compound  space group  theory  result
rhombohedral graphite (C)  R-3m  rev-vdW-DF2  volume of the conventional unit cell (hexagonal axes, 6 atoms) 52.51 Å³
Cd2MgSSe2  P3m1  DFT (PBEsol)  cell volume V (Z = 1) 124.4 Å³; volume per atom 20.73 Å³
Ga2Sc6N  Fm-3m  PET-MAD-S 1.6 (machine-learned potential)  volume of the unit cell (Z = 4) 677.5 Å³
K2Au2I3F3  Fmm2  SevenNet-0 (machine-learned potential)  volume of the conventional unit cell (Z = 4) 1390 Å³; volume per atom 34.76 Å³
PdIrCo  Pmmn  DFT (r2SCAN)  unit cell volume 81.00 Å³; number of atoms in the cell 6
cubic cadmium sulfide  F-43m  DFT-LDA  conventional cell volume 189.9 Å³; number of atoms in the cell 8; volume per atom 23.74 Å³
ZrSiC2  P63mc  TPSS  cell volume V (Z = 2) 106.9 Å³; volume per atom 13.36 Å³
CdSmCsSe3  Cmcm  vdW-DF-cx  cell volume (24 atoms) 751.9 Å³